{"compound": "Zr₂InC MAX phase", "method": "r²SCAN", "line resistivity at 8 nm linewidth and 300 K (square cross-section, r2SCAN with any spin-orbit coupling correction) [μΩ cm]": 21.4, "Drude relaxation time at 300 K (r2SCAN, with any spin-orbit correction) [fs]": 21.9, "Ziman resistivity ρe-ph at T = 77 K (r²SCAN plus SOC correction, if any) [μΩ cm]": 2.02, "r²SCAN intraband plasma frequency with spin-orbit coupling correction, if any [eV]": 3.84, "(1/ρ)(dρ/dT) of the phonon-limited resistivity at 300 K in r2SCAN with any SOC correction [% per K]": 0.393, "maximum-to-minimum directional resistivity ratio from r2SCAN with any spin-orbit coupling correction": 5.70}